First-principles data

Hg3F2 (space group Pa-3)
functional: hybrid DFT (HSE06)
computed lowest direct bandgap: 2.72 eV

cesium vanadium oxide (Cs3VO4) (space group Pmn21, orthorhombic)
functional: DFT-PBE
computed lowest direct bandgap: 3.42 eV